LiZnVO4 (space group Cmcm) was studied in r²SCAN, where its cell volume equals 299.9 Å³, its number of atoms in the cell equals 28 and its volume per atom equals 10.71 Å³.
Within r²SCAN+D3(BJ), C$_{52}$H$_{32}$N$_6$ (space group P$\bar{1}$) (remark: doubtful: the cell isn't fully relaxed) is found to have a cell volume of 907.4 Å³ and a number of formula units Z of 1.
Within HSEsol, Pb5Sn3 (space group P4/mmm) is found to have a cell volume of 228.3 Å³ and a number of formula units Z of 1.
InAl$_4$N$_2$P$_3$ (space group I$\bar{4}$m2) was studied in GGA-PBEsol, where its cell volume (Z = 2) equals 329.3 Å³.
Within r²SCAN, Ba$_2$AgAuSb$_2$ (space group Pc) is found to have a cell volume of 380.3 Å³ and a number of formula units Z of 2.
KGeBi (space group R3m) was studied in GGA-PBEsol, where its cell volume (hexagonal axes) equals 301.3 Å³ and its number of atoms in the cell equals 9.
CdI2-type MgI$_2$ was studied in revPBE+D3, where its cell volume equals 98.25 Å³ and its number of atoms in the cell equals 3.
Within r²SCAN+rVV10, Cs$_2$Li$_6$Sb$_2$Te (space group R$\bar{3}$m) is found to have a cell volume (hexagonal axes) of 938.2 Å³ and a number of formula units Z of 3.
Within CHGNet 0.3.0 (machine-learned potential), AgTaO$_3$ (space group R$\bar{3}$c) is found to have a cell volume (hexagonal axes, Z = 6) of 374.2 Å³ and a volume per atom of 12.47 Å³.
WRuSi (space group P$\bar{6}$2m) was studied in GGA-PBEsol, where its cell volume (Z = 3) equals 124.4 Å³.
La2MgAu4Ga3 (space group P-4m2) was studied in r²SCAN, where its cell volume (10 atoms) equals 213.1 Å³.
Within r²SCAN, Ni$_3$ZnO$_7$ (space group R$\bar{3}$) is found to have a cell volume (hexagonal axes) of 663.9 Å³ and a number of atoms in the cell of 66.
ordered Rb$_{0.5}$K$_{1.5}$SeBr$_6$ (space group P$\bar{4}$m2) was studied in PET-OMat-S (machine-learned potential), where its cell volume equals 623.0 Å³ and its number of atoms in the cell equals 18.
TiNi4As2 (space group P42/mnm) was studied in r²SCAN, where its cell volume equals 177.0 Å³ and its number of atoms in the cell equals 14.
Within SevenNet-l3i5 (machine-learned potential), Mg$_4$ZnO$_5$ (space group Immm) is found to have a cell volume of 195.1 Å³, a number of formula units Z of 2 and a volume per atom of 9.754 Å³.
K$_4$PdSn$_4$ (space group C2/c) was studied in r²SCAN, where its cell volume (36 atoms) equals 1273 Å³ and its volume per atom equals 35.35 Å³.
Within r²SCAN+rVV10, CaY7Ge8Te24 (space group R3) is found to have a cell volume (hexagonal axes, Z = 3) of 3996 Å³.
Within mBEEF, Ca$_4$MgS$_5$ (space group Immm) is found to have a cell volume of 450.7 Å³ and a number of atoms in the cell of 20.
Within PET-OMAD-S (machine-learned potential), Zr$_8$Au (space group I4/mmm) (remark: doubtful: it relaxed to a cell whose proportions differ from the given one's by over 8%) is found to have a cell volume (18 atoms) of 382.2 Å³ and a volume per atom of 21.23 Å³.
Within r²SCAN, MgIr$_5$Ag$_2$ (space group P2/m) is found to have a cell volume of 119.4 Å³, a number of formula units Z of 1 and a volume per atom of 14.93 Å³.
Within GGA-PBEsol, Li$_2$NbSe$_2$ (space group Fmm2) is found to have a cell volume (40 atoms) of 811.2 Å³.
Within r²SCAN, CuZn(SO$_4$)$_2$ (space group C2/m) is found to have a cell volume (24 atoms) of 266.6 Å³ and a volume per atom of 11.11 Å³.
CsHg$_4$P$_2$As (space group P4/mmm) was studied in optB88-vdW, where its cell volume equals 214.9 Å³ and its number of formula units Z equals 1.
Within rVV10, Pt$_4$Te$_4$SSe$_3$ (space group Cm) is found to have a cell volume of 575.5 Å³ and a number of formula units Z of 2.